DFT results

We ran TASK on ScIn2AlN4 (space group Cmmm) (remark: doubtful) and found that its hole effective mass (harmonic mean over directions) is 0.449 m0.
We ran r2SCAN on FeRh2Pd (space group P4/mmm) and found that its cell volume per atom is 14 Å³/atom.